DFT results

When a carbon dopant on a nitrogen site neighboring a lithium interstitial in wurtzite gallium(III) nitride is calculated with HSE06 (remark: the host may rearrange around C_N(+3)), the binding energy Eb (energy released on pairing) for p-type limit, EF = Ev is -0.13 eV.
When monoclinic C8H20Cl4Se2Sn (#14) is calculated with HSE06+D3(BJ), the average electron effective mass is 1.70 m₀.
We ran r²SCAN+SOC on a neutral selenium monovacancy (site 1 of 2) in orthorhombic ordered Cd0.5Zn0.5Se0.5Te0.5 (#24) (32-site supercell, all Δμ = 0 relative to the elemental phases) (remark: doubtful: it includes the strain energy of another functional's geometry) and found that its energy of formation is 3.30 eV.
We ran SCAN on trigonal carbon disulphide (#164) (remark: doubtful: it includes the strain energy of another functional's geometry) and found that its energy relative to the Pa-3 phase is 1259 meV atom⁻¹.
We ran WC on Nb2Si (P-62m) (remark: doubtful: it includes the strain energy of another functional's geometry) and found that its E_form is -0.54 eV atom⁻¹.
When a (001) slab of tetragonal Ba-Cu-Al compound BaCu4Al4 (#139) is calculated with r²SCAN, the work function φ is 2.08 eV.
We ran GW (G0W0 from HSE06) on Fe2Se3S (Pm) (start: HSE06) and found that its theoretical energy band gap is 1.27 eV.
We ran r²SCAN on tetragonal zirconium nickel silicide (ZrNi2Si2) (#139) and found that its average vacancy-set energy is 1.80 eV.
When CdZn4O5 (I-4m2) is calculated with r²SCAN, the bulk elastic modulus is 140 GPa.
We ran r²SCAN with HSE06 band edges on the YRh2/c-BN(110) metal-semiconductor junction (remark: this method failed its lab check) and found that its Schottky barrier Φn is 2.54 eV and its Schottky barrier Φp is 3.25 eV.
When orthorhombic SrCo3(PO4)3 (#74) is calculated with r²SCAN+U (remark: may be too low, without LO-TO splitting), the maximum phonon frequency is 1160 cm-1.
We ran r²SCAN+U on rhombohedral gallium chromium vanadium oxide (Ga2CrVO6) (#146) (temperature: 600 K) and found that its a-axis lattice thermal conductivity is 4.4 W m⁻¹ K⁻¹, its lattice thermal conductivity along the b axis is 4.4 W m⁻¹ K⁻¹ and its LTC along the c-axis is 4.9 W m⁻¹ K⁻¹.
We ran AM05 on a (010) slab of monoclinic calcium lead tin oxide (Ca2PbSnO6) (#14) (11.6 Å thick) and found that its surface ionization potential is 5.97 eV.
When a (110) slab of monoclinic GaP2O6F (#15) (top layer O, then PO) is calculated with r²SCAN, the offset of occupied surface levels above the VB edge is 1.35 eV, the onset of empty surface states below the bulk CB edge is 0.13 eV and the direction-averaged surface stress (tensile positive) is 0.0 N/m.
We ran HISS on tetragonal Rh-Pd-Zn-Al compound RhPdZnAl (#99) (at 3 GPa) and found that its lowest ω_opt(Γ) (< 0 if imaginary) is 130.9 cm-1.
When orthorhombic Sb2Te2Se (#71) is calculated with HSE06 (remark: doubtful: it includes the strain energy of another functional's geometry), the E_form is -0.09 eV atom⁻¹.